Calculations on CaMg3Rh4 (P4/mmm) with r²SCAN yield an electric field gradient (EFG) Vzz at calcium nuclei of -0.01 ×10²¹ V/m², an electric field gradient (EFG) Vzz at rhodium nuclei of -1.77 ×10²¹ V/m² and a rhodium electric field gradient (EFG) asymmetry parameter of 0.50.

With r2SCAN+U, we obtain for Na2CoCl6 (P2_1/c) an average net Bader charge per Na atom of 0.90 e, an average net Bader charge per Co atom of 1.30 e and an average net Bader charge per Cl atom of -0.52 e.

Calculations on Hg3TeCl4 (Pbca) with r2SCAN+rVV10 yield a cell volume per atom of 27.4 Å^3/atom.

With r²SCAN, we obtain for Ca3Ag2In7 (R-3m) a reflectance (λ = 450 nm) of 62 %, a reflectance (λ = 550 nm) of 64 %, a reflectance (λ = 633 nm) of 67 % and a reflectance (λ = 650 nm) of 66 %.

Calculations on double perovskite LiLa2ReO6 with r²SCAN yield a Re rms displacement from equilibrium along a, ⟨u_a²⟩^(1/2), at 298 K of 0.064 Å, a u_rms(Re) along b at 298 K of 0.066 Å, a √⟨u_c²⟩ of Re at 298 K of 0.064 Å, an O rms displacement from equilibrium along a, ⟨u_a²⟩^(1/2), at 298 K of 0.091 Å, a u_rms(O) along b at 298 K of 0.093 Å and a √⟨u_c²⟩ of O at 298 K of 0.089 Å.

With r2SCAN+rVV10 shifted to the HSE06 gap, we obtain for BiClF8 (P-1) a photon energy at which the direct absorption coefficient reaches 1 μm⁻¹ of 4.54 eV, a computed absorption edge offset above Eg of 0.20 eV, a photon energy at which the direct absorption coefficient reaches 10 μm⁻¹ of 5.49 eV, a direct absorption coefficient at 589 nm of 0.00 per μm and a photovoltaic efficiency limit of a 0.5 μm film from direct optical transitions of 0.0 %.

Calculations on a Zn_i center in ZnRh2Se4 (Fd-3m) with r2SCAN with HSE06 band edges (remark: further charges may be stable) yield a no-phonon line energy for hole trapping by the defect in charge state +1 of 0.67 eV and a relaxation energy for hole capture in charge state +1 of 0.43 eV.

With r²SCAN, we obtain for CaCuMgVSe4 (P1) (remark: the magnetic order is undecided) a magnetization M of 0.25 μB/atom.

With r2SCAN+D3(BJ)-ATM, we obtain for Ag3In2GaTe6 (C2) (remark: doubtful: the gap is so narrow that the bands may be inverted) a mh* (harmonic average over directions) of 0.107 mₑ.

Calculations on Al on Sn's site in 2H-SnS2 (P-3m1) with DD-RSH-CAM yield an E(1+/1-) - E_VBM of 1.08 eV and an E_CBM - E(1+/1-) of 1.72 eV.

Calculations on Ti5AuGa2 (I4/mcm) with r²SCAN yield a maximum spin moment within an atomic sphere of 0.77 Bohr magnetons, a mean spin-splitting energy over the uppermost 1 eV of the occupied bands of 0.037 eV, an avg. spin splitting (CBM to CBM + 1 eV) of 0.045 eV, a largest transport spin polarization of 30 % and an energy of the lowest competing magnetic order relative to the lowest altermagnetic order of 6.8 meV per magnetic atom.

With r2SCAN+rVV10, we obtain for GdPuH2I4 (P-6m2) an electron mass m* in the basal (ab) plane of 6.3 mₑ.